First-principles data

Sr₂PdO₃ [Immm, No. 71]
functional: r²SCAN
ratio of bulk to shear moduli (K/G): 1.74
longitudinal sound velocity vL: 5.66 km s⁻¹
S-wave velocity VS: 3.23 km s⁻¹
average acoustic velocity: 3.59 km s⁻¹
Debye temperature (ΘD): 432 K
theoretical minimum κL: 1.1 W/m-K